Simulation summary

When orthorhombic RbAlS2 [Immm] is calculated with DFT-LDA, the cell volume is 419.0 Å³ and the number of atoms in the cell is 16.